Simulation summary

L12 Rh3V (111) surface, Rh3V-terminated, with Rh3V beneath by DFT-r2SCAN => displacement of surface vanadium atoms away from the middle of the slab -0.19 angstrom, displacement of surface rhodium atoms away from the middle of the slab -0.04 angstrom
NiTaO4 in P2/c, at 300 K by r²SCAN+U => 50% thermal conductivity accumulation frequency 67 cm⁻¹, 90% thermal conductivity accumulation frequency 242 cm⁻¹
ZnxPb1−xS (x = 0.622) in F-43m, random mixed crystal by DFT-r2SCAN (remark: The cell didn't keep the structure that is given, since its atoms moved up to 1.4 Å from their sites and it was strained by 6%, so its values are those of a distorted form) => average Zn–S bond length 2.37 angstrom, average Pb–S bond length 2.88 angstrom
FeKO6Br in P312, at a pressure of 5 GPa by DFT-PBEsol => volume per atom 12.7 Å^3/atom
antifluorite sodium selenide by MS2 => length of lattice vector a 6.755 angstrom; vs experiment: a = 6.81 Å (fluorite, X-ray diffraction)
R-3m CaCN2(11-20) on Fm-3m Rb2O(111), fit 2 by r²SCAN+rVV10 => work of separation (WoS) 0.695 J/m², d_min (film–substrate) 2.20 angstrom, dipole potential step across the interface 2.31 eV
NiAuSn2 in P-3m1 by PET-OMat-S (machine-learned potential) (remark: without LO-TO splitting) => highest phonon wavenumber at q = 0 (without LO–TO splitting) 223 cm⁻¹
Heusler GaNbNi2 in Fm-3m by DFT-PBEsol => length of lattice vector a 5.911 angstrom; vs experiment: a = 5.958 Å (Cu2MnAl type)